Calculated properties

Q: What does PBE+D3(BJ) give for In₂SeS in R3m, #160?
A: The unit cell volume (hexagonal axes) is 332.4 Å³ and the number of formula units Z is 3.

Task: estimate the PBEsol result for ThTe₂ (thorium ditelluride) in P6̄2m, #189.
Answer: unit cell volume (9 atoms) 270.3 Å³

Q: What does PBEsol give for NiAs-type BeTe in P63/mmc?
A: The unit cell volume (Z = 2) is 74.89 Å³.

Q: What does PBEsol+U give for Cd2SeO in P-4m2?
A: The unit cell volume (Z = 2) is 168.9 Å³.

Q: What does r2SCAN give for TaZr₃Hf₃GaO₁₆ in P1, #1?
A: The unit cell volume (Z = 1) is 264.0 Å³ and the volume per atom is 11.00 Å³.

Task: estimate the rSCAN result for SnGeTe₂ in P4/mmm, #123.
Answer: unit cell volume 117.9 Å³ and number of formula units Z 1

Q: What does r2SCAN give for UScSi in P4/nmm?
A: The unit cell volume (6 atoms) is 117.9 Å³ and the volume per atom is 19.65 Å³.

Q: What does r²SCAN+U give for CoNiO₃ in Fddd, #70?
A: The unit cell volume is 801.6 Å³ and the number of atoms in the cell is 80.

Q: What does PBEsol give for CuW in P4/mmm, #123?
A: The unit cell volume (2 atoms) is 27.19 Å³.

Q: What does PET-OMat-S (machine-learned potential) give for alpha-lithium oxide?
A: The unit cell volume (Z = 4) is 99.04 Å³.

Q: What does r²SCAN+D3(BJ) give for Hf₃Se₄Te₂ in P3̄m1, #164?
A: The unit cell volume (Z = 1) is 243.5 Å³.

Task: estimate the r2SCAN result for ordered Zr₀.₅Ti₀.₅W₂ in F4̄3m, #216.
Answer: unit cell volume 428.6 Å³, number of atoms in the cell 24 and volume per atom 17.86 Å³

Q: What does r²SCANh give for La₃SbO₃ in C2/m, #12?
A: The unit cell volume is 620.2 Å³ and the number of atoms in the cell is 28.

Task: estimate the PBEsol result for FrMnAs in P4/nmm.
Answer: unit cell volume (6 atoms) 181.8 Å³

Q: What does MACE-MPA-0 (machine-learned potential) give for GeSiO₄ in P321, #150?
A: The unit cell volume is 208.3 Å³, the number of formula units Z is 2 and the volume per atom is 17.36 Å³.

Q: What does r²SCAN+U give for MnSbO₄ in Cmmm, #65?
A: The unit cell volume is 136.7 Å³, the number of atoms in the cell is 12 and the volume per atom is 11.39 Å³.